Task: estimate the r²SCAN+U result for F6InTa (space group R-3).
Answer: conventional cell volume (hexagonal axes) 390.2 Å³ and number of formula units Z 3

Task: estimate the LAK result for Cd2SSe3Sn2 (space group P3m1).
Answer: conventional cell volume 268.6 Å³ and number of formula units Z 1

Q: What does GGA-PBE give for ScAg2In (space group Fm-3m)?
A: The unit-cell volume is 314.7 Å³ and the number of atoms in the cell is 16.

Q: What does r²SCAN+rVV10 give for CaO4W (space group I4_1/amd)?
A: The volume of the conventional unit cell is 355.8 Å³, the number of atoms in the cell is 24 and the volume per atom is 14.83 Å³.

Task: estimate the r²SCAN result for PbCuO2 (space group Imma).
Answer: volume of the conventional unit cell 226.7 Å³ and number of formula units Z 4

Task: estimate the PBE+U result for CuF3MnO (space group P2_1).
Answer: volume of the unit cell (12 atoms) 153.0 Å³

Task: estimate the r²SCAN+rVV10 result for Mg2Se5Ti2 (space group P1).
Answer: conventional cell volume 1110 Å³ and number of atoms in the cell 54

Task: estimate the HSE result for Ga2Ge3Ni3O12 (space group C2/m).
Answer: conventional cell volume 817.6 Å³ and number of formula units Z 4

Q: What does PET-OMAD-S (machine-learned potential) give for LaTe (space group I4/mmm)?
A: The unit cell volume is 130.4 Å³ and the number of formula units Z is 2.

Q: What does SevenNet-0+D3(BJ) (machine-learned potential) give for Ge2O8SiSn (space group C2/m)?
A: The unit cell volume (24 atoms) is 233.9 Å³.

Task: estimate the r²SCAN result for A15 V3Pt (space group Pm-3n).
Answer: unit cell volume 109.4 Å³, number of formula units Z 2 and volume per atom 13.68 Å³

Q: What does revPBE give for Ag2GeIn2Se6 (space group Cc)?
A: The unit cell volume (44 atoms) is 1286 Å³.

Q: What does PET-OMat-S (machine-learned potential) give for Sc4Sb2PSe (space group P4/mmm)?
A: The volume of the unit cell (Z = 1) is 181.9 Å³ and the volume per atom is 22.73 Å³.

Q: What does MACE-MPA-0 (machine-learned potential) give for HfSe10Zr4 (space group R-3m)?
A: The conventional cell volume (hexagonal axes) is 1065 Å³, the number of formula units Z is 3 and the volume per atom is 23.66 Å³.

Task: estimate the GGA-PBEsol result for MoTa2Ti (space group Fm-3m).
Answer: unit-cell volume 264.4 Å³ and number of formula units Z 4

Task: estimate the HSE06+D3 result for Li2Mg2Se3 (space group R-3m).
Answer: unit cell volume (hexagonal axes, 21 atoms) 375.5 Å³

Q: What does r²SCAN+rVV10 give for Br4InK3 (space group Fmm2)?
A: The unit cell volume (Z = 4) is 1118 Å³.

Task: estimate the GGA-PBEsol result for In2SbBi (space group I-42d).
Answer: unit cell volume (16 atoms) 579.7 Å³

Task: estimate the vdW-DF3-opt2 result for corundum-type V2O3 (space group R-3c).
Answer: unit cell volume (hexagonal axes) 285.9 Å³ and number of formula units Z 6

Task: estimate the LDA result for AuCuHgS4Si (space group I-4).
Answer: unit cell volume (16 atoms) 313.3 Å³ and volume per atom 19.58 Å³

Task: estimate the PET-MAD-S 1.6+D3(BJ) (machine-learned potential) result for As4Li6LuY (space group C2/m).
Answer: unit-cell volume 398.4 Å³, number of atoms in the cell 24 and volume per atom 16.60 Å³

Q: What does GGA-PBEsol give for RuSi2 (space group Fm-3m)?
A: The conventional cell volume is 178.4 Å³ and the number of formula units Z is 4.

Q: What does GGA-PBEsol give for CoMn3Sn2V2 (space group R3m)?
A: The unit cell volume (hexagonal axes, Z = 3) is 310.9 Å³ and the volume per atom is 12.95 Å³.

Q: What does GGA-PBEsol give for CoMnSb (space group I-4m2) (remark: not the ground state)?
A: The unit cell volume is 95.49 Å³, the number of formula units Z is 2 and the volume per atom is 15.92 Å³.

Q: What does vdW-DF-cx give for Au2ZnGeTe4 (space group I-4)?
A: The unit cell volume (16 atoms) is 481.9 Å³.

Q: What does r²SCAN+rVV10 give for Cl6CsK2La (space group R3)?
A: The cell volume V (hexagonal axes, 30 atoms) is 1085 Å³ and the volume per atom is 36.16 Å³.

Task: estimate the GGA-PBEsol result for CGe4 (space group R3m).
Answer: unit cell volume (hexagonal axes) 549.3 Å³ and number of formula units Z 6

Task: estimate the MACE-MPA-0 (machine-learned potential) result for CuO3Y (space group Pnma).
Answer: cell volume 233.8 Å³, number of atoms in the cell 20 and volume per atom 11.69 Å³

Q: What does GGA-PBEsol give for NiPt (space group P-6m2)?
A: The unit cell volume is 26.06 Å³ and the number of atoms in the cell is 2.

Task: estimate the MACE-MPA-0 (machine-learned potential) result for CsB3S5 (space group P1).
Answer: volume of the unit cell 219.9 Å³ and number of formula units Z 1

Q: What does r²SCAN give for Ga4Pd3RhY2 (space group P-4m2)?
A: The unit cell volume is 181.1 Å³, the number of formula units Z is 1 and the volume per atom is 18.11 Å³.

Task: estimate the vdW-DF-cx result for Br3InNa2 (space group Immm).
Answer: unit-cell volume (12 atoms) 358.1 Å³